Calculated properties

Task: estimate the r²SCAN result for orthorhombic lead(II) chloride (PbCl2).
Answer: min. optical phonon freq. at Γ (imag. as negative) 24.91 1/cm, directionally averaged linear coefficient of thermal expansion (CTE) at 300 K 27.57 ppm/°C, macroscopic Grüneisen parameter at 300 K 1.494, CP(T = 300 K) 75.27 J/(mol K) and 298.15 K entropy 134.70 J/(mol K)
As measured, PbCl2 (Pnma) has a linear thermal expansion coefficient of 31 10⁻⁶/K (293 to 393 K), a heat capacity of 76.9 J/(mol K) (298.15 K) and a standard entropy of 136 J/(mol K) (orthorhombic, 298 K).

Task: estimate the PET-OMAD-S (machine-learned potential) result for InAl₅Sb₆ (C222).
Answer: min. optical phonon freq. at Γ (imag. as negative) 50.86 1/cm, directionally averaged linear coefficient of thermal expansion (CTE) at 300 K 5.132 ppm/°C, macroscopic Grüneisen parameter at 300 K 0.601, CP(T = 300 K) 277.1 J/(mol K) and 298.15 K entropy 416.9 J/(mol K)

Q: What does PET-OMAD-S (machine-learned potential) give for SrFe₂PAs (I4mm)?
A: The min. optical phonon freq. at Γ (imag. as negative) is 123.5 1/cm, the directionally averaged linear coefficient of thermal expansion (CTE) at 300 K is 12.48 ppm/°C, the macroscopic Grüneisen parameter at 300 K is 1.178, the CP(T = 300 K) is 113.05 J/(mol K) and the 298.15 K entropy is 141.55 J/(mol K).

Task: estimate the PBEsol result for TiSi₃O₈ (C2/m).
Answer: min. optical phonon freq. at Γ (imag. as negative) 129.6 1/cm, directionally averaged linear coefficient of thermal expansion (CTE) at 300 K 4.274 ppm/°C, macroscopic Grüneisen parameter at 300 K 1.140, CP(T = 300 K) 186.6 J/(mol K) and 298.15 K entropy 124.6 J/(mol K)

Q: What does PBEsol give for BiPO₄ (bismuth(III) phosphate) (Cmcm)?
A: The min. optical phonon freq. at Γ (imag. as negative) is 22.09 1/cm, the directionally averaged linear coefficient of thermal expansion (CTE) at 300 K is 7.244 ppm/°C, the macroscopic Grüneisen parameter at 300 K is 0.818, the CP(T = 300 K) is 105.60 J/(mol K) and the 298.15 K entropy is 126.72 J/(mol K).
In experiments on BiPO4 (monoclinic, P21/c), the standard entropy is 123 J/(mol K).

Task: estimate the PBEsol result for La₂O₃ (lanthana) (R3̄c).
Answer: min. optical phonon freq. at Γ (imag. as negative) 113.7 1/cm, directionally averaged linear coefficient of thermal expansion (CTE) at 300 K 7.551 ppm/°C, macroscopic Grüneisen parameter at 300 K 1.025, CP(T = 300 K) 109.70 J/(mol K) and 298.15 K entropy 132.10 J/(mol K)
Experiment gives La2O3 (P-3m1) a heat capacity of 108.78 J/(mol K) (298 K) and a standard entropy of 128.1 J/(mol K) (298 K). Experiment gives La2O3 (hexagonal, P-3m1) a linear thermal expansion coefficient of 11.9 10⁻⁶/K.

Task: estimate the PET-OMAD-S (machine-learned potential) result for Ba2ScTiO6 (Fm-3m).
Answer: min. optical phonon freq. at Γ (imag. as negative) 114.7 1/cm, directionally averaged linear coefficient of thermal expansion (CTE) at 300 K 9.110 ppm/°C, macroscopic Grüneisen parameter at 300 K 1.494, CP(T = 300 K) 214.9 J/(mol K) and 298.15 K entropy 240.1 J/(mol K)

Task: estimate the PBEsol result for WV₂Si₆ (C222).
Answer: min. optical phonon freq. at Γ (imag. as negative) 156.8 1/cm, directionally averaged linear coefficient of thermal expansion (CTE) at 300 K 7.155 ppm/°C, macroscopic Grüneisen parameter at 300 K 1.576, CP(T = 300 K) 192.87 J/(mol K) and 298.15 K entropy 178.11 J/(mol K)

Q: What does r²SCAN give for Mg₄Al (Immm)?
A: The min. optical phonon freq. at Γ (imag. as negative) is 98.54 1/cm, the directionally averaged linear coefficient of thermal expansion (CTE) at 300 K is 20.97 ppm/°C, the macroscopic Grüneisen parameter at 300 K is 1.573, the CP(T = 300 K) is 120.90 J/(mol K) and the 298.15 K entropy is 149.70 J/(mol K).

Task: estimate the PBEsol result for ZrHf₂B₆ (P6/mmm).
Answer: min. optical phonon freq. at Γ (imag. as negative) 181.3 1/cm, directionally averaged linear coefficient of thermal expansion (CTE) at 300 K 4.711 ppm/°C, macroscopic Grüneisen parameter at 300 K 1.364, CP(T = 300 K) 144.72 J/(mol K) and 298.15 K entropy 117.72 J/(mol K)

Q: What does PET-OMAD-S (machine-learned potential) give for GaAl₃PN₃ (Pm)?
A: The min. optical phonon freq. at Γ (imag. as negative) is 144.6 1/cm, the directionally averaged linear coefficient of thermal expansion (CTE) at 300 K is 4.653 ppm/°C, the macroscopic Grüneisen parameter at 300 K is 0.879, the CP(T = 300 K) is 143.20 J/(mol K) and the 298.15 K entropy is 123.12 J/(mol K).

Task: estimate the r²SCAN result for VNbAs₂P₂ (Cm).
Answer: min. optical phonon freq. at Γ (imag. as negative) 147.8 1/cm, directionally averaged linear coefficient of thermal expansion (CTE) at 300 K 7.188 ppm/°C, macroscopic Grüneisen parameter at 300 K 1.339, CP(T = 300 K) 133.92 J/(mol K) and 298.15 K entropy 144.06 J/(mol K)